Calculated properties

With linear response in PBEsol, with spin-orbit coupling, we obtain for Nb2Te (P4/nmm) an electron-phonon coupling λ, with spin-orbit coupling of 0.99.